Simulation summary

Formula	Symmetry	Functional	Result
In₃N₂P	P31m	PBEsol	conventional cell volume 220.7 Å³; number of atoms in the cell 12; volume per atom 18.39 Å³
PtTe₂	C2/m	r2SCAN+D3(BJ)	conventional cell volume (6 atoms) 161.6 Å³
Zn₃Be₂O₅	Pna2₁	r2SCAN+rVV10	conventional cell volume (Z = 4) 376.8 Å³
CdGaSn₂	P4/mmm	LDA	conventional cell volume 89.42 Å³; number of atoms in the cell 4
Cu₂NiAg	F4̄3m	PBEsol	conventional cell volume 200.0 Å³; number of atoms in the cell 16; volume per atom 12.50 Å³
MgZr₂Sn	P4/mmm	r2SCAN	conventional cell volume 86.94 Å³; number of formula units Z 1; volume per atom 21.73 Å³
SrCuCrSe3	P21/m	r2SCAN	conventional cell volume (Z = 2) 262.2 Å³; volume per atom 21.85 Å³
CsNa₂As	R3̄m	r2SCAN	conventional cell volume (hexagonal axes, 12 atoms) 414.4 Å³
Fe₂NiAl	F4̄3m	r2SCAN	conventional cell volume (16 atoms) 185.6 Å³
CdZn₃	P6₃/mmc	r2SCAN+rVV10	conventional cell volume 131.4 Å³; number of formula units Z 2
Rb₄AgH₅	R3̄m	PBEsol	conventional cell volume (hexagonal axes) 625.4 Å³; number of atoms in the cell 30
LiZn₂ScO₄	I4̄2m	r2SCAN	conventional cell volume 191.8 Å³; number of formula units Z 2
KAgO₂	Cmcm	PBE	conventional cell volume 322.1 Å³; number of formula units Z 4; volume per atom 20.13 Å³
CaBi2O4	R-3m	r2SCAN+rVV10	conventional cell volume (hexagonal axes, Z = 3) 381.1 Å³; volume per atom 18.15 Å³
GaSe	C2/m	HSE06+D3(BJ)	conventional cell volume 565.4 Å³; number of atoms in the cell 24
Ba₂YbSbO₆	Fm3̄m	PBE	conventional cell volume (Z = 4) 602.7 Å³
KRb2Cu3As2	R-3m	PET-MAD-S 1.6 (machine-learned potential)	conventional cell volume (hexagonal axes) 643.8 Å³; number of atoms in the cell 24
Tl₂MnSnI₆	R3	r2SCAN+U+rVV10	conventional cell volume (hexagonal axes, 30 atoms) 1201 Å³
Sr₂Ga₂Al	Immm	PBEsol	conventional cell volume 269.5 Å³; number of formula units Z 2; volume per atom 26.95 Å³
KLaTi2O6	Imm2	HSE06	conventional cell volume (Z = 2) 236.0 Å³
BaPtGe₃	I4mm	r2SCAN	conventional cell volume 216.6 Å³; number of formula units Z 2
Pb5Se2S2Te	Immm	PBEsol	conventional cell volume 566.6 Å³; number of atoms in the cell 20
In₆P₅As	Cm	GFN1-xTB (tight binding)	conventional cell volume (Z = 2) 643.9 Å³
Pd7AuGe	Imm2	r2SCAN	conventional cell volume (Z = 2) 272.9 Å³
TiNbSi₂As₂	P4mm	HSE06	conventional cell volume 93.98 Å³; number of formula units Z 1
Ga₅N₃As₂	I4/mmm	PBEsol	conventional cell volume (20 atoms) 278.9 Å³
olivine Mg₂SiO₄	-	PBEsol	conventional cell volume 290.3 Å³; number of formula units Z 4
Ga₃Al₂Bi₅	C2	PBEsol	conventional cell volume 637.4 Å³; number of formula units Z 2
SnSe	P6₃/mmc	PET-OMat-S (machine-learned potential)	conventional cell volume 113.3 Å³; number of formula units Z 2; volume per atom 28.33 Å³
LaPt₄Al₃	R3̄m	PBEsol	conventional cell volume (hexagonal axes) 417.3 Å³; number of formula units Z 3
RuNi₂Pt₃	Amm2	r2SCAN	conventional cell volume 164.5 Å³; number of formula units Z 2
CsRbPtGe	P3m1	r2SCAN+rVV10	conventional cell volume 147.1 Å³; number of formula units Z 1; volume per atom 36.78 Å³